Calculated properties

| formula | space group | method | result |
|---|---|---|---|
| calcium nitride | R-3c | r²SCAN+rVV10 | unit cell volume (hexagonal axes, 30 atoms) 538.2 Å³ |
| RuCuCa2O6 | C2 | r²SCAN+U | unit cell volume 223.6 Å³; number of formula units Z 2 |
| Ag3CaSi2 | Cmmm | LDA | unit cell volume 212.1 Å³; number of atoms in the cell 12; volume per atom 17.67 Å³ |
| SbGaP2 | P-4m2 | PBE | unit cell volume (Z = 1) 102.0 Å³; volume per atom 25.51 Å³ |